{"compound": "MnRu4Ga3", "space_group": "R-3m", "system": "on the lattice of MnCo4Ga3", "method": "DFT (PBEsol)", "min. optical phonon freq. at Γ (imag. as negative) [cm⁻¹]": 155.9}
{"compound": "FeSi-type RuGe", "method": "DFT (r2SCAN)", "min. optical phonon freq. at Γ (imag. as negative) [cm⁻¹]": 120.9, "κ_l,avg (300 K) [W/m·K]": 8.777, "average lattice thermal conductivity of the isotopically pure crystal at 300 K [W/m·K]": 9.127}
{"compound": "VTiSiC3", "space_group": "P3m1", "system": "+3.6% shear strain between [11-20] and [1-100]", "method": "HISS", "min. optical phonon freq. at Γ (imag. as negative) [cm⁻¹]": 116.1}
{"compound": "AgCuZnSiSe4", "space_group": "I-4", "method": "DFT (r2SCAN)", "min. optical phonon freq. at Γ (imag. as negative) [cm⁻¹]": 47.15}
{"compound": "thallium cobalt trichloride", "space_group": "P6_3/mmc", "method": "DFT (r2SCAN)", "remark": "doubtful: the cells may be in different spin or electronic states, so their differences needn't come from the stated change", "min. optical phonon freq. at Γ (imag. as negative) [cm⁻¹]": -209.7}
{"compound": "AsSeCl", "space_group": "P3m1", "system": "pressure: 3 GPa", "method": "r²SCAN+D3(BJ)", "min. optical phonon freq. at Γ (imag. as negative) [cm⁻¹]": 108.7}
{"compound": "magnesium telluride", "space_group": "R3m", "system": "-1% equibiaxial strain in (0001)", "method": "DFT (r2SCAN)", "min. optical phonon freq. at Γ (imag. as negative) [cm⁻¹]": 36.53, "κ_l,avg (300 K) [W/m·K]": 13.06, "κ_L perpendicular to c at 300 K [W/m·K]": 12.89, "κ_L along the c axis at 300 K [W/m·K]": 13.39, "average lattice thermal conductivity of the isotopically pure crystal at 300 K [W/m·K]": 13.71}
{"compound": "Al4B2As3Sb3", "space_group": "P3m1", "method": "PET-OMat-S (machine-learned potential)", "min. optical phonon freq. at Γ (imag. as negative) [cm⁻¹]": 29.89}
{"compound": "rock-salt scandium monoselenide", "space_group": "Fm-3m", "system": "+2% biaxial strain parallel to (001), zero out-of-plane strain", "method": "DFT-LDA", "min. optical phonon freq. at Γ (imag. as negative) [cm⁻¹]": 224.4}
{"compound": "RbBe4As3 (rubidium beryllium arsenide)", "space_group": "P4/mmm", "method": "DFT (PBEsol)", "min. optical phonon freq. at Γ (imag. as negative) [cm⁻¹]": 64.58}
{"compound": "Pd5Ag intermetallic", "space_group": "P4/mmm", "method": "PET-OMat-S (machine-learned potential)", "min. optical phonon freq. at Γ (imag. as negative) [cm⁻¹]": 60.51}
{"compound": "Li2GeSe3", "space_group": "Imm2", "system": "-1% biaxial strain in the (001) plane", "method": "DFT (PBEsol)", "min. optical phonon freq. at Γ (imag. as negative) [cm⁻¹]": 36.08}
{"compound": "KInO2 (potassium indium oxide)", "space_group": "P6_3/mmc", "system": "+1% equibiaxial strain in (11-20)", "method": "DFT (PBEsol)", "min. optical phonon freq. at Γ (imag. as negative) [cm⁻¹]": 50.02, "mean electronic dielectric constant ε_∞": 3.972, "zero-frequency electronic refractive index (directional average)": 1.993}
{"compound": "FrFeF6 (francium iron fluoride)", "space_group": "R-3m", "method": "B3LYP", "min. optical phonon freq. at Γ (imag. as negative) [cm⁻¹]": 14.26}
{"compound": "SrCoO6Br", "space_group": "P312", "system": "-1% uniaxial strain parallel to [0001]", "method": "DFT (r2SCAN)", "min. optical phonon freq. at Γ (imag. as negative) [cm⁻¹]": 130.6, "mean electronic dielectric constant ε_∞": 5.123, "zero-frequency electronic refractive index (directional average)": 2.263}
{"compound": "BaCuGa", "space_group": "P-6m2", "system": "on the lattice of BaPdGa", "method": "DFT (r2SCAN)", "min. optical phonon freq. at Γ (imag. as negative) [cm⁻¹]": 85.51}